With PET-OMat-S (machine-learned potential), we obtain for Fe2Si8As3P5 in P1 a cell volume of 303.4 Å³, a number of formula units Z of 1 and a volume per atom of 16.86 Å³.

Calculations on SrO2 in Pa-3 with r2SCAN+rVV10 yield a cell volume of 188.2 Å³ and a number of formula units Z of 4.

With DFT (r2SCAN), we obtain for In5Sn3 in P21/m a cell volume V (Z = 2) of 519.0 Å³.

With MS0, we obtain for Ti5Nb in P6/mmm a cell volume V (Z = 1) of 103.4 Å³.

With DFT (r2SCAN), we obtain for ZrSnSe4 in Imm2 a cell volume of 333.2 Å³ and a number of atoms in the cell of 12.

Calculations on K3Mg2ZnAs3O12 in C2 with hybrid DFT (HSE06) yield a unit cell volume of 742.5 Å³ and a number of formula units Z of 2.

With PET-OMat-S (machine-learned potential), we obtain for MnFeCoGa in F-43m a cell volume of 183.8 Å³ and a number of formula units Z of 4.

Calculations on MgCoZn in Imma with DFT (r2SCAN) yield a unit cell volume (12 atoms) of 173.2 Å³.

With PET-OMAD-S (machine-learned potential), we obtain for GeSc2S4 in F222 a cell volume (Z = 4) of 557.8 Å³.

Calculations on BaLuP2O8 in P-3m1 with MACE-MPA-0 (machine-learned potential) yield a unit cell volume of 195.8 Å³ and a number of atoms in the cell of 12.

Calculations on Mg2Zn3O5 in Imm2 with DFT (r2SCAN) yield a unit-cell volume of 236.2 Å³, a number of formula units Z of 2 and a volume per atom of 11.81 Å³.

Calculations on cotunnite (PbCl2) with r2SCAN+rVV10 yield a volume of the unit cell (12 atoms) of 309.8 Å³.